First-principles data

Formula; Symmetry; Theory; a-axis lattice thermal conductivity at 300 K (BTE, HSE06) [W/(m K)]; BTE-calculated LTC along the b axis at 300 K using HSE06 [W/(m K)]; Lattice thermal conductivity along the c axis at 300 K (BTE, HSE06) [W/(m K)]; HSE06 BTE mean free path Λ_50 at 50% thermal conductivity accumulation at 300 K [nm]; Mean lattice contribution to the thermal conductivity at 300 K with all elements monoisotopic (Boltzmann equation, HSE06) [W/(m K)]; Relative weight of the four-phonon channel in the scattering of phonons that carry heat, from HSE06-based Boltzmann transport at 300 K [%]
Ag2 Mg1 O4; I41/amd; HSE06; 35.74; 35.74; 4.90; 68.2; 25.93; 7.6
La2 Li1 O6 Ta1; P21/c; HSE06; 1.90; 1.52; 1.84; 12.5; 1.78; 13.0
Ca4 Hg1 Se5; R3m; HSE06; 1.79; 1.79; 0.59; 8.8; 1.41; 24.6
ordered CdSe0.5S0.5; P3m1; HSE06; 10.12; 10.12; 10.34; 310.0; 10.44; 33.0
ilmenite CdTiO3; R-3; HSE06; 5.91; 5.91; 4.94; 47.2; 5.63; 7.9
Y3TaO7; C2221; HSE06; 2.46; 2.59; 3.60; 23.2; 2.88; 13.3